Simulation summary

At the r²SCAN level, Sr4Ti3O10 (space group I4/mmm) shows a maximum directional lattice thermal conductivity at room temperature from the Boltzmann transport equation with r2SCAN of 4.89 W m⁻¹ K⁻¹.

At the r²SCAN level, NaZn2GaTe4 (space group I-42m) shows a maximum directional lattice thermal conductivity at room temperature from the Boltzmann transport equation with r2SCAN of 2.19 W m⁻¹ K⁻¹ and an increase in κ$_{L}$ from natural abundance to isotopically pure at room temperature in r2SCAN of 1.28 %.

At the r²SCAN level, ordered Sr$_{0.75}$Ca$_{0.25}$O (space group I4/mmm) shows a maximum directional lattice thermal conductivity at room temperature from the Boltzmann transport equation with r2SCAN of 6.68 W m⁻¹ K⁻¹.

According to r²SCAN, AgMg$_{2}$InSe$_{4}$ (space group Pmn2$_{1}$) (temperature: 300) has a maximum directional lattice thermal conductivity at room temperature from the Boltzmann transport equation with r2SCAN of 1.87 W m⁻¹ K⁻¹, a r2SCAN-BTE orientationally averaged lattice thermal conductivity at room temperature in the isotopically pure limit of 1.80 W m⁻¹ K⁻¹, a four-phonon contribution to the total scattering rate of heat-carrying phonons at room temperature (r2SCAN) of 25.4 %, a phonon mean free path at 50% cumulative lattice thermal conductivity at room temperature (BTE, r2SCAN) of 58.8 nm, a κ$_{ph}$,a (300 K, r2SCAN BTE) of 1.87 W m⁻¹ K⁻¹ and a r2SCAN lattice thermal conductivity κ$_{L}$ in the b direction at room temperature from the phonon Boltzmann equation of 1.68 W m⁻¹ K⁻¹.

According to r²SCAN+rVV10, BeGeN2 (space group Pna21) has a maximum directional lattice thermal conductivity at room temperature from the Boltzmann transport equation with r2SCAN of 73.23 W m⁻¹ K⁻¹.

According to r²SCAN, ordered LiTaTe$_{0.5}$Se$_{1.5}$ (space group P3m1) (temperature: 300) has a maximum directional lattice thermal conductivity at room temperature from the Boltzmann transport equation with r2SCAN of 8.28 W m⁻¹ K⁻¹, a r2SCAN-BTE orientationally averaged lattice thermal conductivity at room temperature in the isotopically pure limit of 6.12 W m⁻¹ K⁻¹, a four-phonon scattering fraction for heat-carrying modes at room temperature from the Boltzmann transport equation with r2SCAN of 6.9 %, a phonon mean free path at 50% cumulative lattice thermal conductivity at room temperature (BTE, r2SCAN) of 26.7 nm, a κ$_{ph}$,a (300 K, r2SCAN BTE) of 8.28 W m⁻¹ K⁻¹ and a r2SCAN lattice thermal conductivity κ$_{L}$ in the b direction at room temperature from the phonon Boltzmann equation of 8.28 W m⁻¹ K⁻¹.